Simulation summary

- hexagonal LaCl3 in P63/m: r²SCAN cell volume (8 atoms) 216.0 Å³
- Mg$_5$P$_2$Te$_2$ in No. 164: r2SCAN+rVV10 cell volume (72 atoms) 1602 Å³
- AgHf$_3$ in No. 223: r²SCAN cell volume (Z = 2) 164.2 Å³
- wurtzite CdS in P63mc: optB88-vdW cell volume 104.3 Å³, number of formula units Z 2
- C$_3$Si$_2$ in No. 160: MACE-MPA-0 (machine-learned potential) cell volume (hexagonal axes, Z = 6) 293.9 Å³
- I$_8$Mg$_3$Sr in No. 166: r2SCAN+rVV10 cell volume (hexagonal axes) 1342 Å³, number of atoms in the cell 36
- AlInLa$_2$Zn$_2$ in No. 8: MACE-MPA-0 (machine-learned potential) cell volume 295.4 Å³, number of formula units Z 2
- GeSeTe in No. 11: rVV10 cell volume (6 atoms) 172.1 Å³
- BaGe$_4$Re$_{10}$Ta$_{24}$ in No. 123: r2SCAN+rVV10 cell volume (Z = 1) 697.3 Å³
- Al$_4$Au$_3$GeSr$_2$ in No. 115: r²SCAN cell volume 211.7 Å³, number of atoms in the cell 10, volume per atom 21.17 Å³
- GeSSe in No. 156: PBE+D3(BJ) cell volume 62.36 Å³, number of atoms in the cell 3, volume per atom 20.79 Å³
- RhV in No. 65: r²SCAN cell volume (8 atoms) 108.2 Å³